DFT-r2SCAN gives Zr5Si3 on top of GaP(110) an interfacial energy of 0.0704 J m⁻².

DFT-r2SCAN gives C49-TiSi2 on top of GaP(110) an interfacial energy of 0.892 J m⁻².

DFT-r2SCAN gives Ho on top of Ga2AsSb(001) an interfacial energy of -3.88 J m⁻².

DFT-r2SCAN gives VP4 on top of ZnSe(001) an interfacial energy of 1.23 J m⁻².

DFT-r2SCAN predicts that TiNi2Ga on top of N-terminated diamond(100) has an interfacial energy of 2.44 J m⁻².

DFT-r2SCAN predicts that ScAs on top of AlAs(110) has an interfacial energy of 0.73 J m⁻².

DFT-r2SCAN gives Ni2Ge on top of ZnS(001) an interfacial energy of 1.21 J m⁻².

DFT-r2SCAN predicts that Y2In on ZnS(001) has an interfacial energy of -2.33 J m⁻².

DFT-r2SCAN predicts that WGe2 on top of GaN(10-10) has an interfacial energy of 1.94 J m⁻².

DFT-r2SCAN predicts that TaIr on InGaP2(001) has an interfacial energy of 0.71 J m⁻².

DFT-r2SCAN predicts that MoRh3 on AlGaN2(10-10) has an interfacial energy of 2.06 J m⁻².

DFT-r2SCAN gives Er3Si5 on Si(110), with segregated N an interfacial energy of -0.01 J m⁻².

DFT-r2SCAN gives PdPb2 on top of GaN(0001) an interfacial energy of 1.43 J m⁻².

DFT-r2SCAN gives TiGe2 on AlGaAs2(001) an interfacial energy of 0.90 J m⁻².

DFT-r2SCAN gives Gd5Si3 on top of Si(111), with Mo segregation an interfacial energy of 0.18 J m⁻².

DFT-r2SCAN predicts that HfGe2 on top of ZnO(0001) has an interfacial energy of -2.61 J m⁻².

DFT-r2SCAN predicts that TiGa3 on top of GaN(0001) has an interfacial energy of 0.56 J m⁻².

DFT-r2SCAN predicts that BaGe on top of 4H-SiC(000-1) has an interfacial energy of 1.52 J m⁻².

DFT-r2SCAN predicts that Mg2Y on AlGaN2(000-1) has an interfacial energy of -0.44 J m⁻².

DFT-r2SCAN predicts that ScB12 on top of β-Ga2O3(-201) has an interfacial energy of -1.25 J m⁻².

DFT-r2SCAN predicts that CuS on top of GaSb(100) has an interfacial energy of 0.23 J m⁻².

DFT-r2SCAN gives Ca on top of GaAs(110) an interfacial energy of -2.83 J m⁻².

DFT-r2SCAN predicts that VSn2 on top of SiGe(100) has an interfacial energy of 0.83 J m⁻².

DFT-r2SCAN gives Ag on top of SiGe(100) an interfacial energy of 0.82 J m⁻².

DFT-r2SCAN predicts that PdSi on top of Si(100), with Mg segregation has an interfacial energy of 0.86 J m⁻².

DFT-r2SCAN gives VCoSi on top of GaSb(110) an interfacial energy of 1.55 J m⁻².

DFT-r2SCAN gives Au3In on top of AlGaAs2(110) an interfacial energy of 0.49 J m⁻².

DFT-r2SCAN predicts that V3Rh on top of CdZnTe2(110) has an interfacial energy of 1.56 J m⁻².

DFT-r2SCAN gives BePd on top of GaN(0001) an interfacial energy of 0.77 J m⁻².

DFT-r2SCAN predicts that Au on Ge(001) has an interfacial energy of 0.48 J m⁻².

DFT-r2SCAN gives NbCrN on top of InP(110) an interfacial energy of 0.58 J m⁻².

DFT-r2SCAN gives TaSi2 on top of Si(110), with Ge segregation an interfacial energy of 1.58 J m⁻².